DFT results

Q: What does rev-vdW-DF2 give for SnGe (F-43m)?
A: The cell volume is 242.4 Å³, the number of formula units Z is 4 and the volume per atom is 30.30 Å³.

Task: estimate the r2SCAN meta-GGA result for CdZn2HgSeTe3 (Cm).
Answer: cell volume 484.0 Å³, number of atoms in the cell 16 and volume per atom 30.25 Å³